formula & symmetry & theory & remark & result \\
\hline
C$_{14}$H$_{8}$Se$_{2}$ & P2$_{1}$/c & r2SCAN+D3(BJ) & - & unit cell volume (48 atoms) 551.1 Å³ \\
cubic perovskite BaFeO$_{3}$ & - & DFT (r2SCAN) & - & cell volume (Z = 1) 61.15 Å³; volume per atom 12.23 Å³ \\
zinc blende SiGe & - & RPBE & - & conventional cell volume 180.6 Å³; number of atoms in the cell 8; volume per atom 22.58 Å³ \\
TiMn$_{4}$Ga & C2/m & DFT (r2SCAN) & - & unit cell volume (12 atoms) 175.0 Å³ \\
Y2InN3 & C2/c & MACE-MPA-0+D3(BJ) (machine-learned potential) & - & unit cell volume 332.1 Å³; number of atoms in the cell 24; volume per atom 13.84 Å³ \\
Ca$_{2}$HfZrO$_{6}$ & P4/mmm & SevenNet-0 (machine-learned potential) & - & unit-cell volume 141.3 Å³; number of formula units Z 1 \\
NbCrC2 & P4/mmm & SevenNet-0 (machine-learned potential) & - & unit cell volume (Z = 1) 41.28 Å³; volume per atom 10.32 Å³ \\
LaYSc$_{2}$O$_{6}$ & R3 & SevenNet-0 (machine-learned potential) & - & unit cell volume (hexagonal axes, Z = 3) 446.0 Å³ \\
Y$_{3}$CoAg$_{2}$ & P4/mmm & MACE-MPA-0 (machine-learned potential) & - & unit-cell volume 135.6 Å³; number of formula units Z 1 \\
Rb$_{4}$BiAsSb$_{4}$ & Fmm2 & DFT (PBEsol) & doubtful: it relaxed to a cell whose proportions differ from the given one's by over 8% & volume of the unit cell (Z = 4) 1578 Å³ \\
ZrRu$_{2}$Zn & P4/mmm & BLYP & - & conventional cell volume (Z = 1) 65.25 Å³; volume per atom 16.31 Å³ \\
BaGe$_{6}$ & Cmcm & DFT (r2SCAN) & - & unit-cell volume (Z = 4) 646.5 Å³; volume per atom 23.09 Å³ \\